Calculated properties

Compound & Symmetry & System & Method & Remark & Result \\
\hline
BaCo$_{2}$Ge$_{2}$ & I4/mmm & - & DFT-r2SCAN & - & average Ba Bader charge 1.28 e; average Co Bader charge -0.09 e; average Ge Bader charge -0.55 e \\
YRhZnGe2 & I-4m2 & - & DFT-r2SCAN & - & bandwidth of hyperbolic dispersion 0.00 eV; mean imaginary part of the interband dielectric function from 800 to 2500 nm 29 \\
Y$_{3}$Ga$_{2}$Sn$_{2}$ & Immm & - & DFT-r2SCAN & metallic, and in good metals electrons carry most of the heat & K/G 1.56; longitudinal speed of sound 4.69 km s⁻¹; S-wave velocity V$_{S}$ 2.76 km s⁻¹; average speed of sound 3.05 km s⁻¹; Θ$_{D}$ 312 K; minimum lattice thermal conductivity 0.67 W/m·K \\
Be4AlAsSe4 & I-4 & - & DFT-r2SCAN & - & optical dielectric constant calculated with r2SCAN 6.24 \\
LaPtAs & I4$_{1}$md & (110) surface plane, 8.9 Å film & DFT-HSE06 & doubtful: it includes the strain energy of another functional's geometry & surface energy per unit area 0.99 J m-2 \\
AlB2-type MgB$_{2}$ & - & holes & r2SCAN + SOC & The undoped crystal's own electrons and holes change the coefficient by 10 μV/K or more up to 10²¹ per cm³ at 300 K, up to 10²¹ at 600 K and up to 10²¹ at 900 K, and the second set's often at heavier doping and lower temperature too. Those values hang on the overlap, and on giving electrons and holes the same relaxation time. r2SCAN can close a real gap. HSE06 gives these bands no gap & (S²σ/τ)_max at T = 300 K 0.77 ×10¹⁰ W/(m K² s); (S²σ/τ)_max at T = 600 K 2.9 ×10¹⁰ W/(m K² s); (S²σ/τ)_max at T = 900 K 6.4 ×10¹⁰ W/(m K² s) \\
La$_{2}$IrSi$_{3}$ & P6/mmm & - & DFT-r2SCAN & - & bulk modulus B$_{0}$ 104 GPa \\
CdPdF$_{6}$ & R$\bar{3}$ & V$_{F}$ & r2SCAN with HSE06 band edges & - & ZPL (e⁻ capture at q = +1) 2.52 eV; reorganisation energy λ for electron capture by a centre of charge +1 0.80 eV; average phonon energy for electron capture in charge state +1 65 meV; lower bound on the Huang–Rhys factor S for electron capture in charge state +1 12.2; classical barrier for nonradiative electron capture in the +1 charge state 0.92 eV; free-to-bound emission peak (radiative electron capture, initial q = +1) 1.72 eV \\
BiO$_{2}$ & C2/c & - & DFT-r2SCAN & - & modulus of rigidity (G) 45.8 GPa; E-modulus 115 GPa; Poisson ratio (ν) 0.26; ρ 9.34 g/cc; bulk modulus 69.2 GPa; universal anisotropic index 1.9 \\
NbNi$_{2}$ & Immm & +3.6% biaxial strain in the (001) plane, other dimensions held & DFT-PBEsol & - & lowest optical phonon frequency at Γ (imaginary shown as negative) 145.2 cm^-1 \\
Y$_{2}$Pd$_{5}$Ga & I4mm & - & DFT-r2SCAN & - & bandwidth of hyperbolic dispersion 0.00 eV; mean imaginary part of the interband dielectric function from 800 to 2500 nm 37 \\
orthorhombic SrH$_{2}$ & - & - & DFT-r2SCAN & - & theoretical minimum direct energy gap 4.36 eV \\
LaRu$_{2}$Sb$_{2}$ & I4/mmm & - & DFT-r2SCAN & - & formation enthalpy -0.60 eV per atom \\
(Co$_{0.75}$Ni$_{0.25}$)$_{2}$MnSn & Fm$\bar{3}$m & disordered solid solution & DFT-r2SCAN & - & enthalpy of mixing -30.0 meV per atom; Ω (regular solution model) -0.320 eV per shared site; net spin magnetization 1.38 μB per atom; ρ 9.01 g/cc; relative excess volume V^E/V$_{Vegard}$ 1.0 % \\
SrLa$_{2}$P & R3m & (11$\bar{2}$0) surface plane, 4.1 Å film & HISS & - & workfunction 2.42 eV \\
Rb$_{3}$Sc$_{3}$ThTe$_{8}$ & R$\bar{3}$m & - & r2SCAN+rVV10 & - & max. phonon frequency 239 cm^-1; highest LO phonon frequency at Γ 239 cm^-1; arithmetic mean of the phonon frequencies 107 cm^-1; Debye temp. (from avg. phonon frequency) 205 K; widest phononic band gap 14 cm^-1; zero-point energy (ZPE) 19.9 meV per atom \\